Calculated properties

We ran vdW-DF3-opt2 on GeSiTe3 (C2/m) and found that its density is 4.47 g/cm³. We ran PBEsol on Ir4Sr3Zn4 (I-43m) and found that its density is 9.33 g/cm³ and its states at Fermi level is 0.09 per eV per atom. We ran r2SCAN on Ir2MgSc (Fm-3m) and found that its density is 12.03 g/cm³, its cohesive energy is 5.76 eV/atom and its states at Fermi level is 0.40 per eV per atom. When CsMnO4V (P1) is calculated with r²SCAN+U, the density is 3.43 g/cm³ and the energy above competing phases is 60 meV/atom. When magnesium ditelluride (P2_1/c) is calculated with r2SCAN, the density is 5.17 g/cm³, the energy above competing phases is 15 meV/atom and the cohesive energy is 2.78 eV/atom. When barium zirconium borate (P6_3/m) is calculated with r²SCAN+rVV10, the density is 4.41 g/cm³, the energy above competing phases is -7 meV/atom and the cohesive energy is 7.00 eV/atom. When ordered Na0.5Li0.5MgBi (P-3m1) is calculated with r2SCAN, the density is 5.19 g/cm³, the energy above competing phases is 67 meV/atom and the cohesive energy is 2.24 eV/atom. We ran r2SCAN on Rb3Sc2CrO6 (R-3m) and found that its density is 4.86 g/cm³, its energy above competing phases is 27 meV/atom and its cohesive energy is 5.19 eV/atom. When As2Co2Sr (I4/mmm) is calculated with r2SCAN, the density is 6.47 g/cm³, the energy above competing phases is -9 meV/atom, the cohesive energy is 4.01 eV/atom and the states at Fermi level is 0.51 per eV per atom. We ran r2SCAN on Cu2Mg (P6/mmm) and found that its density is 5.96 g/cm³, its cohesive energy is 3.16 eV/atom and its states at Fermi level is 0.346 per eV per atom. Experiment gives Cu2Mg (Fd-3m) a density of 5.76 g/cm³ (single crystal, 298 K). We ran r²SCAN+rVV10 on LaSeBr (Pbca) and found that its density is 5.24 g/cm³ and its cohesive energy is 5.11 eV/atom. We ran r2SCAN on BRe3Si2W3 (P-62m) and found that its density is 16.31 g/cm³, its cohesive energy is 7.01 eV/atom and its states at Fermi level is 0.66 per eV per atom. When Rb2Ba(O2)2 (I-42d) is calculated with r2SCAN, the density is 4.11 g/cm³, the energy above competing phases is 9 meV/atom and the cohesive energy is 3.66 eV/atom. We ran r²SCAN+U+rVV10 on CaCrF5 (C2/c) and found that its density is 3.18 g/cm³ and its energy above competing phases is 21 meV/atom. We ran r2SCAN on Os3Ti2Zr (P4/mmm) and found that its density is 13.44 g/cm³, its energy above competing phases is 43 meV/atom, its cohesive energy is 7.27 eV/atom and its states at Fermi level is 0.18 per eV per atom. We ran r²SCAN+rVV10 on YAg2Hg (Pmmn) and found that its density is 10.25 g/cm³, its energy above competing phases is 6 meV/atom, its cohesive energy is 3.19 eV/atom and its states at Fermi level is 0.51 per eV per atom. When SrCm2HfO6 (P2_1) is calculated with r2SCAN, the density is 9.68 g/cm³, the energy above competing phases is 56 meV/atom and the cohesive energy is 6.80 eV/atom. We ran r²SCAN+U on Ca2Ni3O8 (C2/m) and found that its density is 4.44 g/cm³ and its energy above competing phases is 22 meV/atom. We ran PBE on BaTl2 (P6_3/mmc) and found that its density is 8.42 g/cm³, its energy above competing phases is -45 meV/atom, its cohesive energy is 2.37 eV/atom and its states at Fermi level is 0.20 per eV per atom. We ran r2SCAN on NiReV2 (Fm-3m) (without spin polarization) and found that its density is 11.14 g/cm³, its cohesive energy is 5.56 eV/atom and its states at Fermi level is 1.13 per eV per atom. We ran r²SCAN+U on Fr7Ni2Cl11 (C2/m) and found that its density is 4.63 g/cm³ and its energy above competing phases is 41 meV/atom. We ran r2SCAN on α-copper(II) pyrovanadate and found that its density is 4.03 g/cm³, its energy above competing phases is 8 meV/atom and its cohesive energy is 5.25 eV/atom. Experiment gives it a density of 3.969 g/cm³ (α, single crystal, measured density). We ran r2SCAN on B6BaCo6Ni6 (R-3m) and found that its density is 7.77 g/cm³, its energy above competing phases is 40 meV/atom, its cohesive energy is 5.24 eV/atom and its states at Fermi level is 0.60 per eV per atom. We ran r²SCAN+rVV10 on hexagonal lanthanum(III) bromide and found that its density is 5.07 g/cm³ and its energy above competing phases is -266 meV/atom. In experiments on LaBr3 (P63/m), the density is 5.06 g/cm³. When AlBBe (F-43m) is calculated with PBE, the density is 2.54 g/cm³, the energy above competing phases is -24 meV/atom, the cohesive energy is 4.52 eV/atom and the states at Fermi level is 0.03 per eV per atom. When CaMnCr2O6 (Amm2) is calculated with r²SCAN+U, the density is 4.04 g/cm³. We ran r²SCAN+rVV10 on Ac3Te3Y2 (P6_3/mcm) and found that its density is 7.95 g/cm³, its energy above competing phases is 206 meV/atom, its cohesive energy is 4.58 eV/atom and its states at Fermi level is 0.52 per eV per atom. When B2C2Eu (I4/mcm) is calculated with PBE, the density is 5.89 g/cm³, the energy above competing phases is -95 meV/atom, the cohesive energy is 6.41 eV/atom and the states at Fermi level is 0.28 per eV per atom. We ran r2SCAN on B2BeC2 (Pbcm) and found that its density is 2.32 g/cm³, its cohesive energy is 6.40 eV/atom and its states at Fermi level is 0.02 per eV per atom. We ran r2SCAN on CuLi2O12Re3 (P-1) and found that its density is 2.30 g/cm³, its energy above competing phases is 33 meV/atom and its cohesive energy is 5.32 eV/atom. When AsRhSb (P2_13) is calculated with PBE, the density is 8.23 g/cm³, the energy above competing phases is 153 meV/atom, the cohesive energy is 4.14 eV/atom and the states at Fermi level is 0.65 per eV per atom. As measured, AsRhSb (arsenopyrite, P21/c) has a density of 8.55 g/cm³ (298 K). We ran r2SCAN on BBe8Ni3 (R3m) and found that its density is 4.54 g/cm³, its energy above competing phases is 7 meV/atom, its cohesive energy is 4.49 eV/atom and its states at Fermi level is 0.24 per eV per atom.